DD-RSH-CAM predicts that a vacancy on the O sublattice in SnPO₃F [P2₁/c, #14] (Wyckoff position 4e at (0.24, 0.58, 0.98)) (remark: further charges may be stable) has a (+2/0) defect level above the top of the valence band of 2.53 eV and a (+2/0) defect level below the bottom of the conduction band of 3.36 eV. r2SCAN with HSE06 band edges gives a Mg interstitial in sodalite-type Mg₄P₆N₁₂S (remark: further charges may be stable) a (+2/+1) defect level above the top of the valence band of 4.60 eV, a (+2/+1) defect level below the bottom of the conduction band of 1.75 eV, a (+1/0) defect level above the top of the valence band of 5.06 eV and a (+1/0) defect level below the bottom of the conduction band of 1.29 eV. HSE06 predicts that Mg at the Cu position in chalcopyrite CuAlS₂ [I4̄2d, #122] has a (+1/-1) defect level above the top of the valence band of 2.66 eV and a (+1/-1) defect level below the bottom of the conduction band of 0.50 eV. r2SCAN+rVV10 with HSE06 band edges gives Br at the S position in GaS [P6̄m2, #187] (Wyckoff position 2i (2/3, 1/3, 0.15)) a (+1/0) defect level above the top of the valence band of 1.67 eV, a (+1/0) defect level below the bottom of the conduction band of 0.73 eV, a (0/-1) defect level above the top of the valence band of 1.86 eV and a (0/-1) defect level below the bottom of the conduction band of 0.54 eV.